First-principles data

Q: What does HSE give for rhombohedral gallium aluminum phosphide (Ga2Al5P7) [R3m]?
A: The calculated band gap is 2.2 eV.

Q: What does r²SCAN+rVV10 give for monoclinic nickel hafnium telluride (NiHfTe4) [P2/m]?
A: The largest atomic moment is 0.84 μB, the magnetisation is 0.00 T, the size of the spin polarisation at Fermi level is 0.00 % and the lead of parallel spins over the best other order is -18 meV per magnetic atom.

Task: estimate the r²SCAN result for a (010)-oriented triclinic Ba3Al6Ge2O16 surface [P1] (remark: may be polar).
Answer: surface energy 1.2 J/m2

Task: estimate the r²SCAN+rVV10 result for trigonal Ce2H2ICl3 [P3m1].
Answer: net magnetic moment 0.2 μB/atom

Task: estimate the r²SCAN+rVV10 with HSE06 band edges result for interstitial H in Rb2Hg2SnTe4 [C2/m].
Answer: transition level above valence band (+1/-1) 0.58 eV and transition level below conduction band (+1/-1) 0.16 eV

Q: What does HSE give for Zn on In's site in zinc-blende InAs [F-43m]?
A: The transition level above valence band (0/-1) is 0.02 eV and the transition level below conduction band (0/-1) is 0.40 eV.
Measurements on InAs (F-43m) find a defect level above the valence band of 10 meV, or 0.01 eV (for Zn, acceptor). Measurements on InAs (zincblende, F-43m) find a defect level above the valence band of 0.01 eV (for Zn, shallow acceptor).

Q: What does r²SCAN give for Zr5Si [Cmmm]?
A: The elastic constant (C44) is 38.5 GPa, the elastic constant (C55) is 15.4 GPa and the elastic constant (C66) is 39.2 GPa.

Task: estimate the r²SCAN+U result for monoclinic FeP3O11 [C2/c].
Answer: field gradient Vzz (Fe) -1.28 ×10²¹ V/m² and field gradient's asymmetry (Fe) 0.88

Task: estimate the r²SCAN result for rhombohedral AgSn(SO4)2 [R-3].
Answer: electrons per atom (filled shells, Ag 4d) 10, band centre from the valence band top (filled shells, Ag 4d) -2.41 eV, electrons per atom (filled shells, Sn 5s) 1.3, band centre from the valence band top (filled shells, Sn 5s) -5.45 eV, electrons per atom (filled shells, Sn 5p) 0.9 and band centre from the valence band top (filled shells, Sn 5p) -7.79 eV

Task: estimate the r²SCAN result for rhombohedral MoNS [R-3m].
Answer: electronic permittivity by r2SCAN 12.95

Q: What does DFT-LDA give for tetragonal HfFeBC [P4/nmm] (ε_biax = +1.5% in the (001) plane) (remark: not the ground state)?
A: The net magnetic moment is 0.3 μB/atom.

Task: estimate the HSE12s result for tetragonal strontium lead phosphide (SrPbP) [P4/nmm].
Answer: calculated band gap 0.0 eV

Task: estimate the r²SCAN result for tetragonal Ru5Al4Sn intermetallic [P4/mmm].
Answer: permittivity at 633 nm (ε1) 2.0 and permittivity at 633 nm (ε2) 5.6

Task: estimate the r²SCAN result for ZrTiNi [Pnma] (remark: metallic, and in good metals electrons carry most of the heat).
Answer: bulk over shear modulus 3.31, longitudinal sound speed 5.40 km/s, transverse sound speed 2.50 km/s, mean sound speed 2.82 km/s, Debye temperature 328 K and minimum lattice thermal conductivity 0.88 W/(m K)

Q: What does WC give for a (100) slab of orthorhombic TaRh intermetallic [Pmma] (t_film = 20.4 Å) (remark: doubtful: it includes the strain energy of another functional's geometry)?
A: The surface energy is 2.5 J/m2.

Q: What does r²SCAN give for tetragonal barium strontium indium oxide (BaSr2In2O6) [I4/mmm]?
A: The mean Bader charge (Ba) is 1.55 e, the mean Bader charge (Sr) is 1.61 e, the mean Bader charge (In) is 1.83 e and the mean Bader charge (O) is -1.41 e.